Calculated properties

We ran PET-OMAD-S (machine-learned potential) on lithium fluoride (LiF) (Fm-3m) and found that its unit cell volume (Z = 4) is 64.12 Å³ and its volume per atom is 8.015 Å³.
We ran r²SCANh on Pb15Tm8CdSb8O48 (P1) and found that its unit cell volume is 1114 Å³ and its number of atoms in the cell is 80.
We ran r2SCAN on TlMnO3 (Pnma) and found that its unit cell volume is 225.4 Å³, its number of formula units Z is 4 and its volume per atom is 11.27 Å³.
We ran SevenNet-l3i5 (machine-learned potential) on WMoGeSi3 (Amm2) and found that its unit cell volume (12 atoms) is 169.4 Å³ and its volume per atom is 14.12 Å³.
When NiBr3 (R-3c) is calculated with r2SCAN, the unit cell volume (hexagonal axes, 24 atoms) is 561.9 Å³.
We ran PBEsol on In3NPAs (Imm2) and found that its unit cell volume is 269.4 Å³ and its number of atoms in the cell is 12.
When platinum sesquisulfide (Pt2S3) (R-3m) is calculated with r²SCAN+rVV10, the unit cell volume (hexagonal axes) is 539.4 Å³ and the number of atoms in the cell is 30.
When RaSrMnAmO6 (F-43m) is calculated with r²SCAN+U, the unit cell volume (Z = 4) is 560.0 Å³.
When zinc pyrosulfate (ZnS2O7) (P-1) is calculated with r2SCAN, the unit cell volume (20 atoms) is 264.6 Å³.
When La5Pb2O12 (C2/m) is calculated with MACE-MPA-0 (machine-learned potential), the unit cell volume (38 atoms) is 634.5 Å³ and the volume per atom is 16.70 Å³.
When ScAl3O6 (R3) is calculated with r2SCAN, the unit cell volume (hexagonal axes) is 276.3 Å³ and the number of formula units Z is 3.
When CdPbSSe (R3m) is calculated with PET-OMAD-S (machine-learned potential), the unit cell volume (hexagonal axes) is 286.2 Å³ and the number of formula units Z is 3.
We ran r2SCAN on ordered Sn0.75Si0.25O2 (I-42m) and found that its unit cell volume (24 atoms) is 252.6 Å³.
When Pd5PtCu4 (P2/m) is calculated with HISS, the unit cell volume is 138.7 Å³, the number of atoms in the cell is 10 and the volume per atom is 13.87 Å³.
We ran r2SCAN on Ba6Mo3O14 (P3) and found that its unit cell volume is 415.0 Å³, its number of atoms in the cell is 23 and its volume per atom is 18.04 Å³.
When orthorhombic antiperovskite Ca3SiO (Pnma) is calculated with vdW-DF2, the unit cell volume is 436.2 Å³ and the number of formula units Z is 4.